Q: What does r2SCAN meta-GGA give for the (001) surface of La4NiSn8 [Pmm2] (ending in Sn over La, 2 Sn, La, Sn, Sn, La and Ni)?
A: The work function is 3.2 eV.

Q: What does r²SCAN with HSE06 band edges give for a niobium-on-copper antisite (NbCu) in CuNbS3 [Pnma] (at the chemical potential limit most favorable to the defect) (remark: further charges may be stable)?
A: The formation energy with Fermi level at valence band top (charge +3) is -0.32 eV, the formation energy with Fermi level at valence band top (charge +2) is 0.35 eV, the formation energy with Fermi level at valence band top (charge +1) is 0.91 eV and the formation energy with Fermi level at valence band top (charge 0) is 1.71 eV.